DFT results

YCaO₂ (P4/nmm, No. 129) | r²SCAN | volume of the unit cell (8 atoms) 109.8 Å³
Mo₄Ti (I4/m, No. 87) | EAM (force field) | volume of the unit cell 159.2 Å³ | number of formula units Z 2
Mo₃Co (C2/m, No. 12) | EAM (force field) | volume of the unit cell (Z = 2) 119.7 Å³ | volume per atom 14.97 Å³
Sn₂CoSi (Cmce, No. 64) | GGA-PBE | volume of the unit cell (32 atoms) 591.4 Å³ | volume per atom 18.48 Å³
Co3Ni2 (R-3m) | r²SCAN | volume of the unit cell (hexagonal axes) 159.8 Å³ | number of formula units Z 3 | volume per atom 10.65 Å³
La2GaSi2 (C2/m) | r²SCAN | volume of the unit cell (20 atoms) 486.4 Å³
Au₅Sr (P6/mmm, No. 191) | PET-OMat-S (machine-learned potential) | volume of the unit cell 131.5 Å³ | number of atoms in the cell 6
Cd₅SSe₃Te (R3m, No. 160) | GGA-PBEsol | volume of the unit cell (hexagonal axes) 856.2 Å³ | number of formula units Z 3
Pt₃Ca₂O₈ (R3̄m, No. 166) | HSE | volume of the unit cell (hexagonal axes, 39 atoms) 510.5 Å³
Zr₆CSn (R3̄, No. 148) | SevenNet-0 (machine-learned potential) | volume of the unit cell (hexagonal axes, 24 atoms) 507.0 Å³
Sn₃GaIn₂Ag₂ (C222, No. 21) | GGA-PBEsol | volume of the unit cell (Z = 2) 359.9 Å³
GaCa₂Ge₃ (P6₃mc, No. 186) | r²SCAN | volume of the unit cell (Z = 2) 274.7 Å³ | volume per atom 22.89 Å³
RhKF₆ (R3̄, No. 148) | r²SCAN | volume of the unit cell (hexagonal axes, 24 atoms) 343.9 Å³
RbWCl6 (R-3m) | PET-MAD-S 1.6 (machine-learned potential) | volume of the unit cell (hexagonal axes, 24 atoms) 671.2 Å³
WMoS2Te2 (P-6m2) | rev-vdW-DF2 | volume of the unit cell 127.9 Å³ | number of formula units Z 1
PmP₂O₆Br (P1̄, No. 2) | r2SCAN+rVV10 | volume of the unit cell 323.2 Å³ | number of formula units Z 2 | volume per atom 16.16 Å³